DFT results

Task: estimate the HSE result for CuAu2TaTe4 in P-42m.
Answer: formation energy per atom -0.35 eV/atom

Task: estimate the G₀W₀@r2SCAN result for ordered AlSb0.25As0.75 in P-43m.
Answer: computed G0W0 band gap 1.70 eV

Q: What does r²SCAN give for the indium gallium iridium oxide InGaIrO6 in P-31c?
A: The maximum phonon wavenumber is 736 cm-1, the mean vibrational frequency is 378 cm-1, the θ_D (from mean phonon frequency) is 725 K, the maximum phonon gap width Δω_max is 31 cm-1, the vibrational zero-point energy is 70.2 meV per atom and the constant-volume specific heat capacity at 298 K is 0.353 J/(g K).

Task: estimate the r2SCAN with HSE06 band edges result for Se on Zn's site in CdZn4Se5 in R3m (site 3a at 0 0 0.8, in the growth that favours it most) (remark: further charges may be stable).
Answer: ΔH_f (E_F = E_VBM + E_g/2) 1.61 eV

Q: What does MACE-MPA-0 (machine-learned potential) give for Ag3CuCl4 in I-42m?
A: The lowest optical-branch frequency at the BZ center (negative for an imaginary mode) is 32.28 cm-1.

Task: estimate the r²SCAN result for the yttrium cobalt sulfide Y7CoS5 in Cmcm.
Answer: distance between the nearest yttrium and sulfur atoms 2.71 Å and distance between the nearest yttrium and cobalt atoms 2.83 Å

Task: estimate the r²SCAN result for Pb2TiSiO6 in P4/mmm.
Answer: orientationally averaged effective hole mass (harmonic average) 0.421 mₑ

Q: What does r2SCAN+U give for Ruddlesden-Popper Mn2K3F7?
A: The energy above hull (E_hull) is 0.0 meV per atom and the density is 3.17 g/cc.

Task: estimate the r²SCAN result for the strontium indium aluminum oxide Sr3InAlO6 in R-3c.
Answer: B_0 123 GPa

Task: estimate the r2SCAN+rVV10 result for C7H8ClN3O4 in Cc.
Answer: m_e* (4° from [100]) 2.0 mₑ and electron effective mass along a direction 4° from the reciprocal axis c* 7.6 mₑ

Q: What does HSE give for the strontium silver palladium chloride SrAg2PdCl6 in P1?
A: The computed minimum vertical gap between the valence and conduction bands is 2.54 eV and the computed SOC-corrected band gap is 2.44 eV.

Task: estimate the r2SCAN+rVV10 result for PtNb2Se2S4 in C2/m.
Answer: interband imaginary permittivity ε″ at 0.5 eV 5.4, interband imaginary permittivity ε″ at 0.75 eV 3.5, interband imaginary permittivity ε″ at 1 eV 2.6, interband imaginary permittivity ε″ at 1.25 eV 3.5, interband imaginary permittivity ε″ at 1.5 eV 5.5 and interband imaginary permittivity ε″ at 2 eV 5.8

Task: estimate the r²SCAN result for the platinum chromium oxide Pt3CrO8 in P6_3mc.
Answer: resistivity × MFP, worst axis 532 ×10⁻¹⁶ Ω m² and degree of spin polarization of the current 100 %

Q: What does GGA-PBEsol give for LaMnSbO6 in P312 (at 6 GPa)?
A: The computed band gap is 1.45 eV.

Task: estimate the r2SCAN+rVV10 result for Sb2Se in P-3m1.
Answer: distance between the nearest antimony and selenium atoms 2.83 Å and smallest antimony–antimony separation d_min 2.88 Å

Q: What does r2SCAN+U give for ScGeMoO6 in P4_2nm (at a temperature of 300 K)?
A: The lattice thermal conductivity κ_L in the a direction is 11 W/m-K, the phonon thermal conductivity along b is 11 W/m-K and the κ_lat (c axis) is 11 W/m-K.

Q: What does r²SCAN give for the chromium iron phosphide CrFeP in Pnma (remark: may be too low, without LO-TO splitting)?
A: The maximum phonon wavenumber is 480 cm-1.

Q: What does PET-OMat-S (machine-learned potential) give for AlP2 in P6/mmm (remark: without LO-TO splitting)?
A: The highest optical phonon frequency at Γ is 196 cm-1.

Task: estimate the r²SCAN result for the bismuth vanadium oxide BiVO4 in P2_1/m.
Answer: B_0 59 GPa
As measured, BiVO4 (C2/c) has a bulk modulus of 150 GPa.

Task: estimate the r²SCAN result for Ta4MoC4 in I4/m.
Answer: resistivity × MFP, worst axis 27.5 ×10⁻¹⁶ Ω m²

Q: What does r²SCAN give for LiNaGeF6 in P312?
A: The electron effective mass m_n* (density of states) is 0.70 mₑ, the effective density of states at the conduction band edge at 300 K is 1.5e+19 cm^-3, the energy offset of the second conduction band from the first is 4.51 eV, the hole mass is 32 mₑ, the hole density-of-states effective mass is 36 mₑ and the effective density of states in the valence band at 300 K is 5.4e+21 cm^-3.

Q: What does r²SCAN give for the Sc-Rh-Al compound ScRh2Al in P4/mmm?
A: The formation energy per atom is -1.14 eV/atom.

Task: estimate the r²SCAN result for the Fe-Ru-Ir compound Fe2RuIr6 in P-1.
Answer: C44 141 GPa, C55 139 GPa, C66 159 GPa, C14 -3.6 GPa, C15 -2.5 GPa and C16 0.3 GPa

Q: What does r2SCAN with HSE06 band edges give for antisite Ba on the La sublattice (BaLa) in barium lanthanum zinc oxide BaLa2ZnO5 in I4/mcm (remark: further charges may be stable)?
A: The 0–0 transition energy for electron capture starting from charge state 0 is 4.01 eV, the Franck–Condon shift for electron capture at charge 0 is 0.88 eV, the mean phonon energy ħω for electron capture at q = 0 is 58 meV, the lower limit on the Huang–Rhys factor for electron capture by a center of charge 0 is 15.1, the classical activation energy for non-radiative electron capture by a centre of charge 0 is 2.80 eV and the E_em (radiative e⁻ capture, initial charge 0) is 3.13 eV.

Task: estimate the r²SCAN result for the Ti-Ni-Pd compound Ti4Ni3Pd2 in C2/m.
Answer: formation energy per atom -0.40 eV/atom

Q: What does HSE give for PbYbSnTe3 in P3m1?
A: The computed minimum vertical gap between the valence and conduction bands is 1.07 eV.

Q: What does r²SCAN give for delafossite AgInO2 in R-3m?
A: The single-crystal elastic constant C44 is 9.82 GPa and the Poisson's ratio (Voigt–Reuss–Hill average) is 0.385.

Task: estimate the rSCAN result for CsLaTi2O6 in P4/mmm (remark: doubtful).
Answer: electron band mass 0.69 mₑ

Task: estimate the r2SCAN+rVV10 result for TlKGeTe3 in P-1.
Answer: distance between the nearest germanium and tellurium atoms 2.55 Å, distance between the nearest thallium and tellurium atoms 3.23 Å and distance between the nearest potassium and tellurium atoms 3.53 Å

Task: estimate the WC result for the magnesium yttrium silicide Mg2YSi2 in I4/mmm (remark: doubtful: it includes the strain energy of another functional's geometry).
Answer: formation energy per atom -0.40 eV/atom

Task: estimate the r²SCAN result for the gadolinium sulfide Gd10S19 in P4_2/n.
Answer: magnetic moment 0.00 μB/atom

Task: estimate the r²SCAN result for Ca5Ta4O15 in P-3c1.
Answer: B_0 154 GPa